Simulation summary

layered LiVO2 by r2SCAN+D3 -> spin contribution to the V magnetic moment 1.39 μB